DFT results

Task: estimate the r²SCAN+rVV10 result for La5In2Te2 (Cmce).
Answer: magnetic moment 0.31 μB per atom

Q: What does DFT-r2SCAN give for HfO4V (#12)?
A: The magnetic moment is 0.17 μB per atom.